According to rSCAN, orthorhombic Mg₄BiSbP₂O₁₂ [Amm2] (remark: doubtful: it includes the strain energy of another functional's geometry) has a ΔE_mix vs. Cmcm Mg₂BiPO₆ and Cmcm Mg₂SbPO₆ of -2.097 meV atom⁻¹.